{"formula": "ScAu2MnO4", "sg": "P-3m1", "xc": "DFT-PBE", "remark": "another spin order may be lower", "total magnetic moment [μB/formula unit]": 4.0}
{"formula": "Mo4Co3Ir3", "sg": "P3m1, no. 156", "xc": "DFT-PBEsol", "remark": "another spin order may be lower", "total spin moment [μB per formula unit]": 3.06}
{"formula": "ScTiN2", "sg": "I41/amd", "xc": "DFT-r2SCAN", "total magnetic moment [μB/formula unit]": 0.00}
{"formula": "Ba3Sr2Fe3O10(O2)", "sg": "P4/mmm, no. 123", "xc": "r²SCAN+U", "remark": "the magnetic order is undecided", "total magnetic moment [μB per formula unit]": 12.0}
{"formula": "FeAu", "sg": "P4/mmm, no. 123", "xc": "DFT-r2SCAN", "total magnetic moment [μB per formula unit]": 3.1}
{"formula": "NaNpMo2O8", "sg": "I-4, no. 82", "xc": "r²SCAN+U", "magnetic moment per formula unit [μB]": 4.00}
{"formula": "SrLaFe2O6", "sg": "Fm-3m, no. 225", "xc": "MS-PBEl", "remark": "another spin order may be lower", "M_tot per f.u. [μB]": 7.17}
{"formula": "Cs2Rb2Mg3Br4Cl6", "sg": "Cmce, no. 64", "xc": "DFT-r2SCAN", "total spin moment [μB/formula unit]": 0.00}